Simulation summary

Compound; Symmetry; Functional; Result
tetragonal PtZnAg2; P4mm; MS0; volume of the conventional unit cell (4 atoms) 61.44 Å³
tetragonal KBe4P3; P4/mmm; DFT-r2SCAN; "conventional cell volume (Z = 1) 125.7 Å³; volume per atom 15.71 Å³"
tetragonal LaCo8Si5; I4/mcm; DFT-PBE; "unit cell volume 697.8 Å³; number of formula units Z 4; volume per atom 12.46 Å³"
Sc2YAlN4; Cm; PET-OMAD-S+D3(BJ) (machine-learned potential); cell volume (Z = 2) 176.6 Å³
Ag2SOH2; Pmn21; DFT-PBEsol; "unit cell volume 165.0 Å³; number of atoms in the cell 12"
orthorhombic W2VReS8; Imm2; rev-vdW-DF2; "cell volume V 421.9 Å³; number of formula units Z 2; volume per atom 17.58 Å³"
rock salt NaCl; Fm-3m; DFT-PBE; "volume of the conventional unit cell 185.6 Å³; number of formula units Z 4; volume per atom 23.20 Å³"
tetragonal CuVOF5; P4; r2SCAN+U+rVV10; "volume of the unit cell 105.0 Å³; number of formula units Z 1; volume per atom 13.13 Å³"